formula; symmetry; theory; result
orthorhombic NaBeN (sodium beryllium nitride); Cmce; r2SCAN, harmonic; "r2SCAN wavenumber of the lowest Γ-point optical phonon (negative when imaginary) 92 1/cm; highest q = 0 phonon frequency from the analytic part of the r2SCAN dynamical matrix 1002 1/cm; ω_min at cell-doubling q-points (r2SCAN, negative if imaginary) 70 1/cm; r2SCAN imaginary soft-mode frequency (most negative value, 0 if none) 0 1/cm; max. phonon freq. (r2SCAN) 1068 1/cm; mode-averaged phonon frequency ω_avg from the r2SCAN meta-GGA 461 1/cm"
hafnium zirconate (HfZrO4); I-4m2; r2SCAN, harmonic; "r2SCAN wavenumber of the lowest Γ-point optical phonon (negative when imaginary) 32 1/cm; highest q = 0 phonon frequency from the analytic part of the r2SCAN dynamical matrix 649 1/cm; ω_min at cell-doubling q-points (r2SCAN, negative if imaginary) 16 1/cm; r2SCAN imaginary soft-mode frequency (most negative value, 0 if none) 0 1/cm; max. phonon freq. (r2SCAN) 803 1/cm; mode-averaged phonon frequency ω_avg from the r2SCAN meta-GGA 359 1/cm"
cubic intermetallic YAuBi; F-43m; r2SCAN, harmonic; "r2SCAN wavenumber of the lowest Γ-point optical phonon (negative when imaginary) 94 1/cm; highest q = 0 phonon frequency from the analytic part of the r2SCAN dynamical matrix 136 1/cm; ω_min at cell-doubling q-points (r2SCAN, negative if imaginary) 9 1/cm; r2SCAN imaginary soft-mode frequency (most negative value, 0 if none) -25 1/cm; max. phonon freq. (r2SCAN) 140 1/cm"
orthorhombic palladium diarsenide (PdAs2); Pnnm; r2SCAN, harmonic; "r2SCAN wavenumber of the lowest Γ-point optical phonon (negative when imaginary) 102 1/cm; highest q = 0 phonon frequency from the analytic part of the r2SCAN dynamical matrix 254 1/cm; ω_min at cell-doubling q-points (r2SCAN, negative if imaginary) 64 1/cm; r2SCAN imaginary soft-mode frequency (most negative value, 0 if none) 0 1/cm; max. phonon freq. (r2SCAN) 266 1/cm; mode-averaged phonon frequency ω_avg from the r2SCAN meta-GGA 179 1/cm"